First-principles data

monoclinic Na3Pm2HoSe6 (space group No. 12) by r2SCAN+rVV10 (remark: 4f levels left out) → calculated band-gap energy 2.1 eV
monoclinic AuCuZn4 (space group No. 12) by rev-vdW-DF2 → calculated band-gap energy 0.0 eV
Ir2Si (space group Fm-3m) by SCAN+rVV10 → calculated band-gap energy 0.0 eV
YNb0.5Ta0.5O4 (space group C2/c), random alloy by HSE06 → calculated band-gap energy 5.3 eV